Computed values

- Cd1 Er2 Ge2 (space group P4/mbm, tetragonal): DFT-r2SCAN volume-specific absorption cross-section σ_abs/V of a small sphere in H₂O (400–700 nm) 11 μm²/μm³, volume-specific absorption cross-section σ_abs/V of a small sphere in H₂O (700–1350 nm) 5.0 μm²/μm³
- Ga2 Mg1 Mn1 (space group P4/mmm, tetragonal): DFT-r2SCAN volume-specific absorption cross-section σ_abs/V of a small sphere in H₂O (400–700 nm) 11 μm²/μm³, volume-specific absorption cross-section σ_abs/V of a small sphere in H₂O (700–1350 nm) 3.8 μm²/μm³